ScHfIr2 (Cmmm) | HSE03 | unit cell volume (Z = 2): 136.5 Å³
C11b Si$_{2}$W | MACE-MPA-0 (machine-learned potential) | unit cell volume (6 atoms): 81.06 Å³ | volume per atom: 13.51 Å³
CCl$_{2}$Nb$_{2}$Pb (P$\bar{3}$m1) | r²SCAN+rVV10 | unit cell volume (12 atoms): 236.8 Å³ | volume per atom: 19.73 Å³
PbSe$_{5}$Sr$_{4}$ (I4/m) | r²SCAN+rVV10 | unit cell volume (Z = 2): 602.9 Å³ | volume per atom: 30.15 Å³
O$_{2}$Y$_{3}$ (R$\bar{3}$m) | DFT-PBEsol | unit cell volume (hexagonal axes): 259.6 Å³ | number of formula units Z: 3
CuN$_{3}$Ti$_{2}$ (R$\bar{3}$m) | DFT-r2SCAN | unit cell volume (hexagonal axes): 194.6 Å³ | number of atoms in the cell: 18
FeNi$_{2}$Pd$_{3}$ (P2/m) | DFT-HSE06 (remark: doubtful: it relaxed to a cell whose proportions differ from the given one's by over 8%) | unit cell volume (Z = 1): 82.30 Å³
A15 V3Sn (Pm-3n) | revPBE+D3 | unit cell volume (Z = 2): 114.9 Å³
LaInSeTe (R3m) | DFT-PBEsol | unit cell volume (hexagonal axes): 392.7 Å³ | number of formula units Z: 3
HSSm (P$\bar{6}$m2) | DFT-r2SCAN | unit cell volume (Z = 1): 48.81 Å³
In2Al2NP3 (Amm2) | vdW-DF2 | unit cell volume: 347.3 Å³ | number of atoms in the cell: 16
Na2MnCo2 (Immm) | DFT-r2SCAN | unit cell volume (Z = 2): 197.8 Å³
Lu$_{3}$PtRh$_{2}$ (P4/mmm) | PET-OMAD-S (machine-learned potential) | unit cell volume (Z = 1): 111.3 Å³
BiF$_{8}$K$_{3}$ (C2/c) | DFT-r2SCAN | unit cell volume: 799.2 Å³ | number of atoms in the cell: 48
B$_{3}$Ga$_{3}$P$_{2}$Sb$_{4}$ (Cm) | DFT-r2SCAN | unit cell volume (Z = 2): 484.0 Å³ | volume per atom: 20.17 Å³
AlAsGa$_{2}$InSb$_{3}$ (Cm) | DFT (LDA) | unit cell volume: 443.1 Å³ | number of formula units Z: 2
CaRhSi (P4/nmm) | DFT-PBEsol | unit cell volume (6 atoms): 114.8 Å³
AlCrO3 (R-3) | r²SCAN+U | unit cell volume (hexagonal axes): 273.6 Å³ | number of atoms in the cell: 30
CdTe$_{2}$Zn (Pmc2$_{1}$) | DFT-PBEsol | unit cell volume (8 atoms): 247.7 Å³
Cu$_{2}$Ni$_{3}$Y (P6/mmm) | WC | unit cell volume: 80.77 Å³ | number of atoms in the cell: 6 | volume per atom: 13.46 Å³
NiRu$_{2}$W (P4/mmm) | MACE-MPA-0 (machine-learned potential) | unit cell volume: 54.10 Å³ | number of atoms in the cell: 4
WCo2 (Fd-3m) | DFT (LDA) (remark: doubtful) | unit cell volume: 272.1 Å³ | number of formula units Z: 8 | volume per atom: 11.34 Å³
CGe$_{9}$ (R3m) | DFT-PBEsol | unit cell volume (hexagonal axes, Z = 3): 619.7 Å³
InS$_{2}$Sb (R3m) | r²SCAN+rVV10 | unit cell volume (hexagonal axes, Z = 3): 307.2 Å³